Calculated properties

At the r2SCAN level, ScRh3 [P63/mmc] shows a Sc 3d projected DOS at the Fermi level (states/eV per Sc atom) of 0.26 and a Rh 4d projected DOS at the Fermi level (states/eV per Rh atom) of 0.60.
According to HSE06 with spin–orbit coupling, RbZn4P3 [P4/mmm] has an undoped electrical conductivity over relaxation time at 600 K of 0.0010 ×10¹⁸ per Ω m s and an undoped electrical conductivity over relaxation time at 900 K of 0.037 ×10¹⁸ per Ω m s.
At the r2SCAN level, tetragonal KGa₃ [I4̄m2] (at T = 600 K) shows a lattice thermal conductivity of 0.75 W/m·K, a lattice thermal conductivity κ_pure of isotopically pure material of 0.75 W/m·K, a lattice thermal conductivity of a polycrystal with 100 nm grains of 0.66 W/m·K, a phononic thermal diffusivity of 0.44 mm²/s, a CV per unit volume of 1.72 MJ/(m³ K) and a heat-capacity-weighted phonon–phonon linewidth in per cent of frequency of 6.6.
According to LDA, tetragonal In₃GaSb₄ [P4̄m2] has a polycrystalline shear modulus in the Voigt-Reuss-Hill approximation of 24.26 GPa, a Hill Young's modulus EH of 62.35 GPa, a c11 of 84.18 GPa, a c12 of 23.00 GPa, a c13 of 37.29 GPa and a c33 of 71.17 GPa.
At the r2SCAN+rVV10 level, amorphous Zr78Ta22 oxide (remark: a learned potential made the glass) shows a Cahill-Pohl minimum thermal conductivity at room temperature of 0.98 W/m·K, a Cahill-Pohl minimum thermal conductivity at high temperature of 1.1 W/m·K, a P-wave velocity VP of 5.28 km s⁻¹ and a transverse sound velocity of 2.72 km s⁻¹.
According to r2SCAN, rhombohedral CaLa₂Mg₉ [R3̄m] has a calculated E_gap of 0.00 eV.
According to r2SCAN, monoclinic YScMnNiIr [P2/c] has a maximum local magnetic moment of 3.64 μ_B, a net magnetization of 0.00 T, a magnitude of the spin polarization at the Fermi level of 0.00 % and an energy advantage of parallel spin alignment over the best alternative arrangement of -61 meV per magnetic atom.
According to r2SCAN, Nb2V5Mo4 [P-1] has an occupation n_4d per Nb atom of 4.4, an occupied Nb 4d band center relative to the Fermi level of -1.97 eV, an occupation n_3d per V atom of 3.9, an occupied V 3d band center relative to the Fermi level of -1.37 eV, an occupation n_4d per Mo atom of 5.3 and an occupied Mo 4d band center relative to the Fermi level of -2.35 eV.
At the WC level, a (0001)-oriented film of AuCu₂Sn₄ (~9 Å thick, indexed on the ordered crystal's axes) shows an E_vac − EF of 4.35 eV.
At the r2SCAN level, orthorhombic Y₄NiIr₃ [Pmmm] shows a volume of 19.8 Å³/atom.
According to HSE06, rhombohedral RbPdPbBi [R3m] has a calculated electronic band gap Eg with SOC included of 0.00 eV.
At the r2SCAN+rVV10 shifted to the HSE06 gap level, KNaHgS2 [Cmme] shows an index of refraction along a at a wavelength of 589 nm of 2.07, a nb(589 nm) of 2.34 and a real part of the refractive index for E ∥ c at 589 nm of 2.21.
According to PBEsol+DMFT, tetragonal TiW₇ [P4/mmm] has a largest local d moment surviving at long times in the paramagnet of 0.000 μ_B, a largest instantaneous d-shell magnetic moment of 1.582 μ_B and a quasiparticle mass enhancement 1/Z of 1.018.
According to MACE-MPA-0 (machine-learned potential), PrMn2SiGe [Cmcm] has a bulk elastic modulus of 87 GPa.
According to r2SCAN+U+rVV10, trigonal TlSnVI₆ [P312] has an energy above the convex hull of 50 meV per atom, a mass density of 5.21 g/cm³ and a formation energy with SOC of -0.544 eV/atom.
According to r2SCAN, LaCoNi [P-6m2] has an enthalpy of formation of -0.05 eV/atom.
According to r2SCAN, monoclinic Ba₂ScTaS₆ [P2₁/c] has a frequency of the strongest IR mode of 115 cm⁻¹, an integrated molar absorption coefficient of the strongest IR band of 1819 km/mol, a total intensity of the IR-active modes of 12673 km/mol and an ωLO,max of 390 cm⁻¹.
According to r2SCAN, RbLaTl2Br6 [R3] has a mass density of 4.393 g/cm³, an average nearest-neighbor distance of 3.069 Å, an a of 8.318 Å, a c-axis length of 21.05 Å and an average distance from the Tl site to its 6 nearest neighbors of 3.351 Å.
According to r2SCAN, tetragonal Sc₃VRu₄ [P4/mmm] has an average Bader volume of Sc of 9.8 Å³, an average Bader volume of V of 9.8 Å³ and an average Bader volume of Ru of 21.2 Å³.
At the r2SCAN level, trigonal CsInSnF₆ [P312] (remark: doubtful) shows an electron effective mass of 0.99 m0.
At the r2SCAN level, monoclinic Li₄PtGeO₆ [C2] shows an average Li Bader charge of 0.90 e, an average Pt Bader charge of 1.52 e, an average Ge Bader charge of 2.46 e and an average O Bader charge of -1.27 e.
At the r2SCAN level, tetragonal Mg₄Au₅Sb [P4/mmm] shows a NN Mg–Au separation of 2.79 Å and a NN Au–Sb separation of 3.13 Å.
According to HSE06, orthorhombic TlGdTi₂O₆ [Pmn2₁] has a calculated Eg (direct) of 1.18 eV and a calculated electronic band gap Eg with SOC included of 1.16 eV.
According to r2SCAN, Zr3NiIr2GaAl2 [Amm2] has an electric field gradient Vzz at Ni of 2.82 ×10²¹ V/m², a η of the EFG at Ni of 0.30, a Ni quadrupolar coupling constant CQ (absolute value) of 11.1 MHz, a frequency of the uppermost Ni NQR line of 5.62 MHz, an electric field gradient Vzz at Ga of 2.75 ×10²¹ V/m² and a η of the EFG at Ga of 0.79.